{"compound": "Ba2Ag2CoO2Se2", "space_group": "I4/mmm", "method": "DFT-r2SCAN", "unit-cell volume (18 atoms) [Å³]": 360.9}
{"compound": "Sr4ZnIn", "space_group": "P4/mmm", "method": "DFT (LDA)", "volume of the unit cell [Å³]": 201.1, "number of atoms in the cell": 6}
{"compound": "BaGePoO6", "space_group": "P312", "method": "r²SCAN+rVV10", "unit cell volume [Å³]": 138.2, "number of atoms in the cell": 9}
{"compound": "Ir2Si", "space_group": "Pnma", "method": "DFT (LDA)", "volume of the conventional unit cell [Å³]": 157.7, "number of formula units Z": 4}
{"compound": "Zn3Te4", "space_group": "C2/c", "method": "r²SCAN+rVV10", "unit cell volume [Å³]": 825.7, "number of formula units Z": 4}
{"compound": "Bi2Te3", "space_group": "R-3m", "method": "PBE+D3(BJ)", "conventional cell volume (hexagonal axes) [Å³]": 504.4, "number of atoms in the cell": 15, "volume per atom [Å³]": 33.62}
{"compound": "Ba2PtAu", "space_group": "Amm2", "method": "DFT-r2SCAN", "unit cell volume [Å³]": 252.1, "number of atoms in the cell": 8}
{"compound": "TiSiC2", "space_group": "R3m", "method": "DFT-PBE", "unit-cell volume (hexagonal axes) [Å³]": 142.1, "number of atoms in the cell": 12}
{"compound": "Sn3GeS8", "space_group": "P-3m1", "method": "r²SCAN+rVV10", "volume of the conventional unit cell (12 atoms) [Å³]": 267.2}
{"compound": "Ba2AgO2I", "space_group": "R-3m", "method": "PET-OMAD-S (machine-learned potential)", "unit cell volume (hexagonal axes, 18 atoms) [Å³]": 504.7, "volume per atom [Å³]": 28.04}
{"compound": "Cs4EuCl6", "space_group": "R-3c", "method": "r²SCAN+rVV10", "unit cell volume (hexagonal axes, 66 atoms) [Å³]": 2441}
{"compound": "Al3PAs2", "space_group": "P3m1", "method": "DFT (LDA)", "volume of the conventional unit cell [Å³]": 258.3, "number of atoms in the cell": 12}